Computed values

Q: What does r²SCAN+U+rVV10 give for rhombohedral MnMoI6 (R3)?
A: The magnetic moment is 7.00 μB per formula unit.

Q: What does r2SCAN give for tetragonal Y2Ti2Ge2C (I4/mmm)?
A: The magnetic moment is 1.94 μB per formula unit.

Task: estimate the HISS result for Au3Co2NiO6 (C2/m) (remark: not the ground state).
Answer: total spin moment per formula unit 1.00 μB

Task: estimate the PBEsol result for orthorhombic Mg3PdCu (Cmcm).
Answer: total magnetic moment 0.00 μB/formula unit

Task: estimate the r2SCAN result for orthorhombic Ba2CdAs2 (Cmc21).
Answer: net magnetic moment 0.00 μB per formula unit

Task: estimate the r²SCAN+rVV10 result for orthorhombic YAu3P2 (Ibam).
Answer: net magnetic moment per f.u. 0.00 μ_B

Task: estimate the r2SCAN result for tetragonal YNi2SiP (I4mm).
Answer: magnetic moment 0.00 μB/formula unit

Task: estimate the PBEsol+SOC result for cubic CoRh7 (Fm-3m) (remark: not the ground state).
Answer: total moment μ_tot 3.33 μB per formula unit

Q: What does HSE06+D3 give for monoclinic PbGeS2 (P21/c)?
A: The magnetic moment is 0.00 μB per formula unit.

Task: estimate the r2SCAN result for orthorhombic Rb2BiH (Cmcm).
Answer: magnetic moment 0.00 μB per formula unit

Task: estimate the r2SCAN result for rhombohedral TlScO2 (R-3m).
Answer: magnetic moment 0.00 μB/formula unit

Task: estimate the HISS result for tetragonal Np2Rh2In (P4/mbm) (remark: other calculations of this phase find no net moment).
Answer: net moment 6.84 μB/formula unit

Q: What does r²SCAN+U+rVV10 give for monoclinic MnIn2I8 (C2/c)?
A: The magnetic moment per formula unit is 0.00 μB.

Task: estimate the HSE06 result for tetragonal La3V2O7 (I4/mmm) (remark: not the ground state).
Answer: total moment μ_tot 4.83 μB per formula unit

Q: What does r2SCAN give for rhombohedral K2AgNiBr6 (R-3) (remark: another spin order may be lower)?
A: The magnetic moment is 1.0 μB/formula unit.

Task: estimate the r2SCAN result for monoclinic TlMnGe2O6 (C2/c) (remark: another spin order may be lower).
Answer: magnetic moment 4.0 μB per formula unit